Computed values

hexagonal La$_2$O$_3$, substitutional C impurity at the La site ($\mathrm{C_{La}}$) by HSE06 (remark: C_La can rearrange into a lower defect) => net spin moment (charge +1) 0 μB
YPd$_2$Zn$_3$ intermetallic in P6/mmm, no. 191 by r2SCAN => interband ε2 (3 eV) 7.9, interband ε2 (5 eV) 6.4
Y$_3$RhPd$_2$InSn$_2$ in Amm2, no. 38, (110) surface plane, thickness t = 7.1 Å by r2SCAN+SOC => work function 3.49 eV
FrNa$_2$Bi intermetallic, (010)-oriented slab, thickness t ≈ 8 Å (ordered-cell indices), Li substitution at the outermost Na sites by PBEsol => ionization energy 3.28 eV
Ca2BiMnO6 in P21/m by r2SCAN+U => energy above hull 87 meV/atom, density 5.85 g/cm³, formation energy with spin-orbit coupling -2.200 eV/atom
ScZrZn$_6$ intermetallic in Amm2, no. 38 by r2SCAN => volume 16.0 Å³ per atom
Sr$_2$Ni$_3$O$_8$ (strontium nickel oxide) in C2/m, no. 12 by r2SCAN => volume 12.1 Å³ per atom
Tl$_5$Po$_2$Cl in I4/mcm, no. 140 by r2SCAN+rVV10 => band centre from the valence band top (filled shells, Cl 3p) -3.30 eV
Ni$_4$PtSe$_8$ (nickel platinum selenide) in C2/m, no. 12 by r2SCAN => plasma frequency 2.93 eV, rms Fermi velocity 3.30 ×10⁵ m/s, resistivity times mean free path 20.5 ×10⁻¹⁶ Ω m², lowest plasma frequency 2.67 eV, highest plasma frequency 3.18 eV, resistivity times mean free path along best axis 18.2 ×10⁻¹⁶ Ω m²
La$_5$Ru$_2$Ir intermetallic in I4/mcm, no. 140 by r2SCAN => states at Fermi level with spin-orbit coupling 0.80 per eV per atom, cohesive energy with spin-orbit coupling 5.10 eV/atom
CsRb$_5$Au$_2$C$_8$N$_8$ in P1, no. 1 by PBEsol (remark: doubtful: the cell isn't fully relaxed) => highest zone-centre vibration of the computed cell 2098 cm⁻¹, energy of mixing from Cs3AuC4N4 and Rb3AuC4N4 in the R3c structure 1.064 meV/atom
CdIn$_2$SnBi$_4$ intermetallic in I$\bar{4}$2m, no. 121, (103) surface plane by r2SCAN+rVV10 => surface energy 0.49 J/m²
Sr2Pt3Zn6 in P-62m by PBEsol => bulk modulus 72 GPa
WTc$_4$Si$_3$ (tungsten technetium silicide) in I4/mcm, no. 140 by r2SCAN => volume 13.5 Å³ per atom
Ta$_2$GeC in P6$_3$/mmc, no. 194 by r2SCAN => reflectance (450 nm) 48 %, reflectance (550 nm) 50 %, reflectance (633 nm) 56 %, reflectance (650 nm) 57 %
In$_2$Al$_5$Sb$_7$ (indium aluminum antimonide) in I$\bar{4}$m2, no. 119 by PBEsol => bulk modulus 50 GPa
TiNbTc$_2$ intermetallic in Fm$\bar{3}$m, no. 225 by r2SCAN => resistivity at 300 K of a square wire 8 nm wide in r2SCAN, with any correction for spin-orbit coupling 19.8 μΩ cm, Drude lifetime of the electrons at 300 K in r2SCAN, with any correction for spin-orbit coupling 11.2 fs, phonon-limited resistivity at 77 K by Ziman's formula in r2SCAN, with any correction for spin-orbit coupling 1.04 μΩ cm, plasma energy in r2SCAN, with any correction for spin-orbit coupling 6.59 eV, rise of the phonon-limited resistivity with temperature at 300 K in r2SCAN, with any correction for spin-orbit coupling 0.385 % per K, ratio of the highest to the lowest resistivity by direction in r2SCAN, with any correction for spin-orbit coupling 1.00
C$_{13}$H$_{19}$NO$_3$ in P2$_1$, no. 4 by r2SCAN+rVV10 => energy above hull 171 meV/atom, cohesive energy 4.61 eV/atom, density 1.38 g/cm³
Bi$_3$AsSe$_3$ in P2$_1$/m, no. 11 by r2SCAN+rVV10 => electrons per atom (filled shells, Bi 6s) 1.9, band centre from the valence band top (filled shells, Bi 6s) -10.54 eV, electrons per atom (filled shells, Bi 6p) 2.4, electrons per atom (filled shells, As 4s) 1.7, band centre from the valence band top (filled shells, As 4s) -10.32 eV, electrons per atom (filled shells, As 4p) 3.7
MgZnTe$_2$ (magnesium zinc telluride) in Pmn2$_1$, no. 31 by r2SCAN+rVV10, harmonic => root-mean-square displacement of Zn along one axis at 298 K by r2SCAN 0.132 Å
ScTaS$_4$ (scandium tantalum sulfide) in P2/m, no. 10, hole transport by r2SCAN + spin-orbit coupling (remark: The undoped crystal's own electrons and holes change the coefficient by 10 μV/K or more up to 10¹⁸ per cm³ at 300 K, up to 10¹⁹ at 600 K and up to 10²⁰ at 900 K, and the second set's often at heavier doping and lower temperature too. Those values, of which some even have their sign reversed, hang on the gap, and on giving electrons and holes the same relaxation time. r2SCAN usually makes a gap too narrow. HSE06 gives these bands a gap of 0.70 eV) => Seebeck coefficient at 300 K (doping 1e+18 per cm³) 544 μV/K, Seebeck coefficient at 300 K (doping 1e+19 per cm³) 370 μV/K, Seebeck coefficient at 300 K (doping 1e+20 per cm³) 178 μV/K, Seebeck coefficient at 300 K (doping 1e+21 per cm³) 47 μV/K
CdI2-type HfS$_2$, Hf self-interstitial ($\mathrm{Hf_{i}}$), optimal growth conditions for forming the defect by r2SCAN+rVV10 with HSE06 band edges (remark: further charges may be stable) => formation energy with Fermi level at valence band top (charge +4) -6.11 eV, formation energy with Fermi level at valence band top (charge +3) -4.39 eV
Bi$_2$Ge$_2$Se$_5$ in P$\bar{3}$m1, no. 164 by HSEsol => formation energy -0.29 eV per atom
Ag$_{16}$PbMg$_7$Ge$_8$Se$_{32}$ in P$\bar{4}$, no. 81 by HSE06 => magnetic moment 0.00 μB per atom
VCoIrGa intermetallic in F$\bar{4}$3m, no. 216 by r2SCAN => elastic constant (C11) 283 GPa, elastic constant (C12) 203 GPa, elastic constant (C44) 137 GPa
C2/c FeSiO$_3$ clinopyroxene by r2SCAN+U => magnetic moment 0.00 μB per atom
Hf$_3$CSe$_3$ in P2$_1$/m, no. 11 by r2SCAN => nearest neighbours (Hf–C) 2.26 Å, nearest neighbours (Hf–Se) 2.62 Å
PbMgBr4 in P2/m by r2SCAN+rVV10 => electron mass (along c) 0.44 m_e, electron mass (along b) 0.61 m_e, electron mass (normal to the bc plane) 6.1 m_e
YMgZn intermetallic in P$\bar{6}$2m, no. 189, (10$\bar{1}$0) surface plane, Zn termination above Y by r2SCAN => work function 3.69 eV
CsErS$_2$ (cesium erbium sulfide) in R$\bar{3}$m, no. 166 by r2SCAN+rVV10 => isochoric specific heat at 298 K 0.259 J/(g K)
Ag$_2$Al$_2$Te$_3$S in C2, no. 5, H interstitial ($\mathrm{H_{i}}$), optimal growth conditions for forming the defect by r2SCAN+rVV10 with HSE06 band edges => formation energy with Fermi level at valence band top (charge +1) 0.90 eV, formation energy with Fermi level at valence band top (charge -1) 2.59 eV
AgPtSbS$_3$ in P2$_1$2$_1$2$_1$, no. 19 by HSE06 => theoretical least direct gap 1.68 eV, theoretical band gap with spin-orbit coupling 1.63 eV, theoretical least direct gap with spin-orbit coupling 1.64 eV